* Mo3Rh2Ir3 in Immm: r2SCAN rigidity modulus 171 GPa, Young modulus 435 GPa, ν 0.27, density ρ 15.3 g/cm3, K 319 GPa, universal anisotropic index 0.44
* Y6P2TeS3 in C2/m: r2SCAN N_4d(EF) of Y in states/(eV·Y atom) 0.53, N_3p(EF) of P in states/(eV·P atom) 0.057, N_5s(EF) of Te in states/(eV·Te atom) 0.004, N_5p(EF) of Te in states/(eV·Te atom) 0.069, N_3p(EF) of S in states/(eV·S atom) 0.054
* Zn2AgLa in Fm-3m: RPA@r2SCAN E_f -0.3 eV atom⁻¹
* MgMnTe2 in P-4m2: r2SCAN + SOC magnetic anisotropy constant K -0.043 MJ/m³, magnetic anisotropy ΔE -0.034 meV per magnetic atom
* Ga4Co2Fe in I4/mmm: r2SCAN saturation magnetization 0.028 T, Fermi-level spin polarization -64 %
* K3B6O10Br in R3m, Se dopant on a Br site (Se_{Br}), in the growth that favours it most: r2SCAN with HSE06 band edges defect formation energy at the valence band maximum (q = +1) 0.04 eV, defect formation energy at the valence band maximum (q = 0) 0.79 eV, defect formation energy at the valence band maximum (q = -1) 4.14 eV
* phosphorene on MgAl2S4: r2SCAN+rVV10 with HSE06 band edges (remark: this method failed a lab check: barrier for holes) hole barrier from MgAl2S4 into phosphorene -0.558 eV
* Sc3Li2RbO6 in R3m: r2SCAN+rVV10 mean atomic volume 11 Å^3/atom
* InRu4Zr5 in P4/mmm, +1.2% uniaxial strain along [100]: PBEsol mean atomic volume 18 Å^3/atom
* La4Y3ScSe8 in R-3m: r2SCAN+rVV10 electronic DOS at the Fermi energy 0.51 per eV per atom
* Mg3Y3RhPd2 in P-62m, (10-10) surface, 12.6 Å film: r2SCAN+D3(BJ)-ATM surface energy σ 1.3 J m⁻²
* PtGe2Te2Se2 in C2/m, (001) slab, terminated by Se over GeTe: r2SCAN+rVV10 cleavage energy 22.0 meV Å⁻², mean in-plane tensile surface stress 0.3 N/m
* Pd6Pt3Zn in P21/m: r2SCAN electronic DOS at the Fermi energy 1.38 per eV per atom
* CsLi2N3H6 in Cmcm, holes: r2SCAN + SOC Seebeck coefficient α for a doping density of 1e+18/cm³ at 900 K 735 uV/K, Seebeck coefficient α for a doping density of 1e+19/cm³ at 900 K 537 uV/K, Seebeck coefficient α for a doping density of 1e+20/cm³ at 900 K 340 uV/K, Seebeck coefficient α for a doping density of 1e+21/cm³ at 900 K 154 uV/K
* boron trisulfide in Cmc2_1: MACE-MPA-0 (machine-learned potential) frequency of the lowest Γ-point optical mode (negative values denote imaginary frequencies) 135.3 cm-1
* Sc2Ba2Sb2S in I4/mmm: r2SCAN+rVV10 absorptive part of the interband relative permittivity at 3 eV 9.8, absorptive part of the interband relative permittivity at 5 eV 6.6
* PbCaNa2Cl6 in R3, Se dopant on a Cl site (Se_{Cl}) (site 2 of 2), 1 in 18: HSE06 computed maximum gap around the Fermi energy 2.869 eV, computed energy gap between occupied and unoccupied states 1.688 eV, net spin magnetisation per cell 1 μ_B, maximum atom-resolved spin moment 0.736 μ_B
* α-quartz SiO2 in P3221, Zr on Si's site next to interstitial O: HSE06 complex binding energy for Fermi energy at the valence band edge (> 0 is attractive) 1.78 eV, complex binding energy for Fermi energy at mid-gap (> 0 is attractive) 0.59 eV, complex binding energy for Fermi energy at the conduction band edge (> 0 is attractive) 0.85 eV, complex binding energy for neutral defects (> 0 is attractive) 0.39 eV
* 3R-RhCuO2, (10-11) slab, terminated by a half layer of Cu over O, from the bulk band edges: HSE06 E_vac − E_CBM 3.9 eV
* NiCaSr in P2_1/m: r2SCAN+rVV10 net spin moment 0.0 Bohr magnetons per atom
* Ir2TiHfSr in I-4m2: r2SCAN average interband contribution to Im(ε) in the 800–2500 nm range 24
* Co4Fe3 in R-3m: r2SCAN unscreened Drude plasma energy 6.99 eV, lowest bare plasma energy over all polarisations 6.83 eV, lowest plasmon frequency 8.80 eV, solar absorptivity of the opaque material 36 %, daylight transmission at 10 nm thickness 26 %, hyperbolic bandwidth 0.00 eV
* AuMo in Pmmn, on the lattice of TaAu: rSCAN (remark: doubtful) Fermi velocity averaged over the Fermi surface 3.738 10⁵ m/s
* Mg5Al in P-62m: r2SCAN rigidity modulus 18.2 GPa, Young modulus 48.1 GPa, ν 0.32, density ρ 1.93 g/cm3, K 44.5 GPa, universal anisotropic index 0.09
* Ta2TiSi2C5 in P3m1: PBEsol C33 386.6 GPa, C44 50.51 GPa, νH 0.319, isotropic aggregate VP 6.678 km s⁻¹, vt (polycrystal) 3.445 km s⁻¹, Debye characteristic temperature from elastic data 498.5 K
* SnTiS4 in P2/m: r2SCAN+rVV10 N_3d(EF) of Ti in states/(eV·Ti atom) 0.028, N_5s(EF) of Sn in states/(eV·Sn atom) 0.016, N_5p(EF) of Sn in states/(eV·Sn atom) 0.001, N_3p(EF) of S in states/(eV·S atom) 0.076
* Ga3Pt4NiSr2 in P-4m2: r2SCAN Vzz(Sr) 2.30 ×10²¹ V/m², asymmetry parameter of the electric field gradient at Sr 0.15, Sr quadrupolar coupling magnitude 17.0 MHz, highest nuclear quadrupole resonance frequency of strontium 2.83 MHz, Vzz(Ni) -0.32 ×10²¹ V/m², asymmetry parameter of the electric field gradient at Ni 0.00
* RePbO4I in Pmn2_1: r2SCAN n(Pb 6s) per atom summed over filled states 1.9, lead 6s band centre (filled states only, valence band top at zero) -6.71 eV, n(Pb 6p) per atom summed over filled states 1.1, lead 6p band centre (filled states only, valence band top at zero) -3.54 eV, n(Re 5d) per atom summed over filled states 3.9, rhenium 5d band centre (filled states only, valence band top at zero) -5.96 eV
* Al2Au4Ag3 in C2/m: r2SCAN mean atomic volume 17 Å^3/atom
* aluminium orthovanadate in P6_3mc: r2SCAN mean atomic volume 21 Å^3/atom
* CuAl2Si2O7F2 in Pnma, (010) surface, ending in F over Al, from the bulk band edges: r2SCAN E_vac − E_CBM 7.3 eV
* lutetium digermanate in P-1: r2SCAN E_hull 52 meV per atom, cohesive energy 6.08 eV atom⁻¹, density ρ 7.51 g/cm3